Q: What does r2SCAN meta-GGA give for Y3Rh7Zn2 in R-3m?
A: The volume of the unit cell (hexagonal axes, Z = 3) is 612.4 Å³.

Task: estimate the EAM (force field) result for PtAu in P-6m2.
Answer: volume of the unit cell 34.26 Å³ and number of formula units Z 1

Q: What does r2SCAN meta-GGA give for GeMo2N4 in Cmc21?
A: The volume of the unit cell (56 atoms) is 604.8 Å³.

Task: estimate the r2SCAN meta-GGA result for alpha-Li3N.
Answer: volume of the unit cell (Z = 1) 43.52 Å³

Q: What does r2SCAN-L give for MgLaAgGa2 in I-4m2?
A: The volume of the unit cell is 216.1 Å³, the number of atoms in the cell is 10 and the volume per atom is 21.61 Å³.

Task: estimate the r2SCAN+rVV10 result for CdZnTe2 in Cm.
Answer: volume of the unit cell 498.9 Å³ and number of formula units Z 4

Q: What does r2SCAN+D3(BJ) give for TaMo3Se6Te2 in Cm?
A: The volume of the unit cell (24 atoms) is 530.0 Å³ and the volume per atom is 22.08 Å³.

Task: estimate the PET-OMAD-S (machine-learned potential) result for ZnInBiTe in R3m.
Answer: volume of the unit cell (hexagonal axes, 12 atoms) 396.2 Å³ and volume per atom 33.01 Å³

Task: estimate the PET-OMat-S (machine-learned potential) result for NbPt2 in I4/mmm.
Answer: volume of the unit cell (Z = 2) 99.30 Å³

Task: estimate the GGA-PBE result for Ta2MoCN2 in Amm2.
Answer: volume of the unit cell (Z = 2) 137.8 Å³

Task: estimate the GGA-PBEsol result for Li2PbSnCl6 in R3.
Answer: volume of the unit cell (hexagonal axes) 715.8 Å³, number of atoms in the cell 30 and volume per atom 23.86 Å³

Task: estimate the GGA-PBEsol result for RuIn2 in P4/mmm.
Answer: volume of the unit cell (3 atoms) 62.15 Å³

Task: estimate the revTPSS result for Co2GaGe in Fm-3m.
Answer: volume of the unit cell 186.3 Å³, number of formula units Z 4 and volume per atom 11.64 Å³

Task: estimate the r2SCAN meta-GGA result for KHg(SCN)3 in P21/m.
Answer: volume of the unit cell 461.6 Å³ and number of atoms in the cell 22

Q: What does r2SCAN meta-GGA give for AgS in Fm-3m?
A: The volume of the unit cell (Z = 4) is 144.8 Å³ and the volume per atom is 18.10 Å³.

Q: What does PET-MAD-S 1.6 (machine-learned potential) give for Ta in Im-3m?
A: The volume of the unit cell is 36.25 Å³ and the number of atoms in the cell is 2.